Simulation summary

In$_{15}$Bi$_4$Sb [#123] by r²SCAN+rVV10 => imaginary part of the dielectric constant due to interband transitions at 0.5 eV 141, imaginary part of the dielectric constant due to interband transitions at 0.75 eV 97, imaginary part of the dielectric constant due to interband transitions at 1 eV 65, imaginary part of the dielectric constant due to interband transitions at 1.25 eV 47, imaginary part of the dielectric constant due to interband transitions at 1.5 eV 35, imaginary part of the dielectric constant due to interband transitions at 2 eV 19
epsilon-gallium telluride by r²SCAN+rVV10 => energy above the ground-state hull 0.0 meV atom⁻¹, E$_{coh}$ 3.18 eV per atom, ρ$_{calc}$ 5.40 g/cc, E$_{form}$ (SOC) -0.405 eV per atom [experiment: GaTe (C2/m): formation enthalpy = -78 kJ/mol (298 K, calorimetry); GaTe (monoclinic, C2/m): density = 5.44 g/cm³]
BaSc$_2$Si$_3$O$_{10}$ [#11], neutral Si-site vacancy, silicon-rich environment, lattice site 4f at (x, y, z) = (0.3, 0.55, 0.71) by DFT (r2SCAN) => change in net magnetisation 0.0 Bohr magnetons
TlSc(SO$_4$)$_2$ [#164] by DFT (r2SCAN) => effective hole mass parallel to the ab plane 3.7 m0, hole effective mass along c 5.0 m0